Computed values

We ran WC on the (100) surface of Y2Se2Te (space group Immm) (8.4 Å film) and found that its surface electron affinity (EA) is 3.49 eV.
When the (100) surface of As2 S1 Se2 (space group #12) (outermost layer Se, subsurface As, from the bulk band edges) is calculated with HSE06, the surface electron affinity (EA) is 4.37 eV.
We ran LDA on a two-dimensional (2D) nanosheet of ordered Hf₀.₆Zr₀.₄S₁.₆Te₀.₄ and found that its electron affinity (EA) is 5.32 eV.
We ran HSE06 on the (010) surface of Br2 F10 Ge1 (space group #14) (outermost layer F, subsurface F and Br, from the bulk band edges) and found that its surface electron affinity (EA) is 4.50 eV.
When the (110) surface of C12H16CaK2N12O16 (space group C2/m) (ending in 2 H over 2 O, from the bulk band edges) is calculated with r2SCAN+rVV10, the surface electron affinity (EA) is 1.70 eV.
We ran r2SCAN on the (011̄2) surface of Bi2 O12 S3 (space group #148) (outermost layer O, subsurface O, O, O and 2 S, from the bulk band edges) and found that its surface electron affinity (EA) is 2.90 eV.
When the (112̄0) surface of ordered LiTa₀.₁₂₅Nb₀.₈₇₅O₃ (space group #146) (outermost layer half a plane of O, subsurface half a plane of O and 2 O, from the bulk band edges) is calculated with HSE06, the surface electron affinity (EA) is 4.19 eV.
We ran r2SCAN on the (110) surface of ordered Mg₀.₅Zn₀.₅O (space group #33) (outermost layer ZnO, subsurface ZnO, from the bulk band edges) and found that its surface electron affinity (EA) is 4.07 eV.
We ran PBEsol+D3 on a two-dimensional (2D) nanosheet of SnHgSe₂ (tin mercury selenide) (remark: doubtful) and found that its electron affinity (EA) is 4.42 eV.
When the (100) surface of Ba₂V₃O₉ (barium vanadium oxide) (space group #4) (outermost layer O (out of 3 O), subsurface 2 O (out of 3 O) and V, from the bulk band edges) is calculated with r2SCAN, the surface electron affinity (EA) is 5.27 eV.
When the (111) surface of YCu2O4 (space group C2/c) (ending in O over Cu, from the bulk band edges) is calculated with r2SCAN, the surface electron affinity (EA) is 5.29 eV.
When the (112̄0) surface of Sr-Cu-Bi compound SrCuBi (space group #187) (film 4.5 angstroms in thickness) is calculated with PBEsol, the surface electron affinity (EA) is 2.95 eV.
We ran r2SCAN on the (100) surface of ordered Ga₀.₈₇₅Al₀.₁₂₅P (space group #216) (outermost layer half a plane of Ga, subsurface 4 P, from the bulk band edges) and found that its surface electron affinity (EA) is 3.28 eV.
When the (111̄) surface of C₄H₆DyFO₆ (space group #12) (outermost layer half a plane of H₄O₂, subsurface H, from the bulk band edges) is calculated with HSE06 (remark: 4f levels left out), the surface electron affinity (EA) is 1.39 eV.
We ran HSE06 on the (101) surface of YCuOTe (space group P4/nmm) (ending in Te over CuO, from the bulk band edges) and found that its surface electron affinity (EA) is 3.09 eV.
We ran HSE06 on the (011) surface of pseudobrookite Ga₂TiO₅ (outermost layer half a plane of O, subsurface GaTiO, from the bulk band edges) and found that its surface electron affinity (EA) is 3.40 eV.
We ran HSE06 on the (110) surface of Bi2 O6 S1 (space group #15) (outermost layer Bi, subsurface Bi and 5 O, from the bulk band edges) and found that its surface electron affinity (EA) is 2.11 eV.
When the (010) surface of ordered Mg₀.₄Zn₀.₆S₀.₂Se₀.₈ (space group #8) (film 6.0 angstroms in thickness) is calculated with r2SCAN, the surface electron affinity (EA) is 3.23 eV.
When the (010) surface of Ga3Al2NP4 (space group Cm) (3.7 Å film) is calculated with PBEsol, the surface electron affinity (EA) is 3.64 eV.
We ran HSE06 on the (001) surface of As1 Bi1 N1 (space group #8) (outermost layer N, subsurface N, Bi and As, from the bulk band edges) and found that its surface electron affinity (EA) is 3.08 eV.
We ran r2SCAN+rVV10 on the (001) surface of Cu2 O4 S1 (space group #70) (outermost layer CuO₂, subsurface S, from the bulk band edges) and found that its surface electron affinity (EA) is 3.57 eV.
We ran r2SCAN on the (010) surface of Ge1 H2 K3 N1 O3 (space group #2) (outermost layer K, subsurface H, from the bulk band edges) and found that its surface electron affinity (EA) is -0.05 eV.
We ran HSE06 on the (001) surface of PbVO3Cl (space group Pnma) (ending in O over PbO2, from the bulk band edges) and found that its surface electron affinity (EA) is 4.90 eV.
We ran r2SCAN on the (001) surface of LaPO4 (space group P21/c) (ending in O over 2 O, from the bulk band edges) and found that its surface electron affinity (EA) is 2.32 eV.
When the (011) surface of SrRh₂O₄ (strontium rhodium oxide) (space group #59) (outermost layer half a plane of O, subsurface Sr, from the bulk band edges) is calculated with r2SCAN, the surface electron affinity (EA) is 2.84 eV.
We ran r2SCAN on the (110) surface of SrRuO₃ (strontium ruthenium oxide) (space group #8) (outermost layer Sr, subsurface O and Sr, from the bulk band edges) and found that its surface electron affinity (EA) is 2.64 eV.
We ran r2SCAN+U on the (111̄) surface of LiCoF₄ (lithium cobalt fluoride) (space group #14) (outermost layer F, subsurface LiCoF₂, from the bulk band edges) and found that its surface electron affinity (EA) is 6.98 eV.
When the (101) surface of AgTa₂F₁₂ (silver tantalum fluoride) (space group #2) (outermost layer 2 F, subsurface F, from the bulk band edges) is calculated with HSE06, the surface electron affinity (EA) is 7.51 eV.
We ran HSE06 on the (101) surface of Ge1 Hf3 O8 (space group #121) (outermost layer O, subsurface Hf, from the bulk band edges) and found that its surface electron affinity (EA) is 1.25 eV.
When the (101̄1) surface of C1 N2 O2 Y2 (space group #194) (outermost layer O, subsurface N, from the bulk band edges) is calculated with r2SCAN, the surface electron affinity (EA) is 2.26 eV.
We ran r2SCAN+rVV10 on the (100) surface of Bi2OS2 (space group P4/nmm) (ending in Bi2OS2 over Bi2OS2, from the bulk band edges) and found that its surface electron affinity (EA) is 4.08 eV.
When the (111̄) surface of Ba1 F6 Ge2 (space group #15) (outermost layer F, subsurface Ge (out of GeF), F (out of GeF), F and Ge, from the bulk band edges) is calculated with r2SCAN, the surface electron affinity (EA) is 2.08 eV.